{"compound": "ScAlO3", "space_group": "R3c", "method": "rigid-ion Morse (force field)", "volume of the unit cell (hexagonal axes, Z = 6) [Å³]": 301.2, "volume per atom [Å³]": 10.04}
{"compound": "monoclinic Cs2F4KRb", "space_group": "P2/m", "method": "PBEsol+D3(BJ)", "unit cell volume (8 atoms) [Å³]": 178.9}
{"compound": "monoclinic AgBi2Cu4Ni5", "space_group": "Cm", "method": "MACE-MPA-0 (machine-learned potential)", "conventional cell volume (24 atoms) [Å³]": 341.5}
{"compound": "tetragonal CsNaSe", "space_group": "P4/nmm", "method": "r2SCAN+rVV10", "unit-cell volume (6 atoms) [Å³]": 196.9}
{"compound": "Mg4In5", "space_group": "Cmmm", "method": "r2SCAN+rVV10", "volume of the unit cell (Z = 2) [Å³]": 410.2}
{"compound": "Zr4SnC2Sb", "space_group": "P-6m2", "method": "mBEEF", "cell volume (Z = 1) [Å³]": 141.8}
{"compound": "rhombohedral GaNV6", "space_group": "R-3", "method": "r2SCAN", "unit cell volume (hexagonal axes) [Å³]": 302.0, "number of atoms in the cell": 24}
{"compound": "rhombohedral CdCl6Sn", "space_group": "R-3", "method": "r2SCAN", "unit cell volume (hexagonal axes) [Å³]": 600.7, "number of atoms in the cell": 24}
{"compound": "NaAgSn2F10·2H2O", "space_group": "P1", "method": "r2SCAN", "volume of the unit cell (Z = 1) [Å³]": 252.6, "volume per atom [Å³]": 12.63}
{"compound": "ZnSnPSb", "space_group": "Pmm2", "method": "PBE", "volume of the unit cell [Å³]": 110.2, "number of formula units Z": 1}
{"compound": "C14 Laves phase Fe2Ta", "method": "MACE-MPA-0 (machine-learned potential)", "cell volume (12 atoms) [Å³]": 157.9}
{"compound": "tetragonal Ga2Ir4MgV", "space_group": "P4/mmm", "method": "PBEsol", "unit cell volume [Å³]": 110.7, "number of formula units Z": 1, "volume per atom [Å³]": 13.83}